DFT results

## HgZnSe2 (Pmn21)
r2SCAN results
cell parameter a: 4.161 Å
b: 8.397 Å
lattice parameter c: 5.919 Å
mass density: 6.808 g/cc
mean nearest-neighbour distance: 2.501 Å